DFT results

Compound  Symmetry  Case  Method  Result
Co2AgS4  I41/amd  lead incorporated on the silver sublattice, sublattice concentration 1/4  DFT (PBEsol)  substitution energy 0.28 eV
(10-12)-oriented Ni2ZrSb surface  P63/mmc  terminated by Ni over NiZr  r2SCAN meta-GGA  shift of the outer Ni atoms toward the vacuum, relative to the slab midplane -0.39 Å